Simulation summary

NbIr on 4H-SiC(0001)
functional: r2SCAN with HSE06 band edges
remark: this method failed its lab check
electron barrier: 1.22 eV
hole barrier: 1.91 eV